* monoclinic Hg₂Zn₃Te₅ (Cm, monoclinic), point defect Ga_Hg (site 1 of 2), 1 of 6 replaced: r2SCAN unit-cell parameter a 7.713 angstrom, length of lattice vector b 4.443 angstrom, lattice parameter c 18.37 angstrom, ⟨dNN⟩ (dopant site, 4-fold coordination) 2.707 angstrom, relative variation of the volume per atom -0.134 %
* orthorhombic Ti₃Mo₂Zn (Cmmm, orthorhombic): r2SCAN volume 15.6 Å3/atom
* AsS2 (Pa-3): vdW-DF3-opt2 mean density of states in a window of roughly ±0.4 eV centred on EF 0.706 states/eV per atom, relative total energy (P21 phase taken as zero) 275.8 meV/atom
* orthorhombic CuRhSnS₄ (Imma, orthorhombic), electron carriers: HSE06 with spin–orbit coupling peak thermoelectric power factor per relaxation time at 300 K for a thermopower magnitude of 100 μV/K or more 10 ×10¹⁰ W/(m K² s)
* monoclinic CsBaNbS₄ (P2₁/m, monoclinic): r²SCAN+rVV10 energy above the convex hull 23 meV/atom, E_coh 4.86 eV atom⁻¹, crystal density 3.63 g/cm^3
* orthorhombic NbO₂I (Pnma, orthorhombic), at T = 300 K: r²SCAN+rVV10 κL 8.0 W/m·K, isotopically pure lattice thermal conductivity 8.1 W/m·K, polycrystalline lattice thermal conductivity (100 nm grain size) 5.8 W/m·K, phonon thermal diffusivity Dph 4.6 mm²/s, CV 1.74 MJ/(m³ K), heat-capacity-weighted anharmonic phonon linewidth as a percentage of frequency 1.6
* orthorhombic Ir₃Si₄ (Pnma, orthorhombic): r2SCAN ΔHf -0.71 eV atom⁻¹
* monoclinic CoNbTe₂ (P2₁/c, monoclinic): r²SCAN+rVV10 magnetization M 0.00 μB/atom
* triclinic CuTiO₃ (P-1, triclinic), gap: own, wavelength: 193, period: 100, width: 30, height: 150: Meep, on r²SCAN+U wire-grid polarisation extinction ratio for 193 nm light 36.3 dB, wire-grid transmission for the passed polarisation at 193 nm 26 %
* Hf2PdPt5 (Pbam): r2SCAN Hf 5d electron count per atom (filled states) 2.8, mean energy of the filled hafnium 5d states measured from the Fermi level -4.67 eV, Pd 4d electron count per atom (filled states) 9.2, mean energy of the filled palladium 4d states measured from the Fermi level -4.18 eV, Pt 5d electron count per atom (filled states) 9.0, mean energy of the filled platinum 5d states measured from the Fermi level -4.47 eV
* monoclinic V₂SiTe₄ (P2₁/c, monoclinic): r²SCAN+rVV10 average electron effective mass 2.10 m_0
* triclinic Na₆BiF₁₂ (P-1, triclinic): r2SCAN energy above the convex hull 80 meV/atom, E_coh 3.50 eV atom⁻¹, crystal density 3.61 g/cm^3, formation enthalpy with spin-orbit coupling -2.457 eV atom⁻¹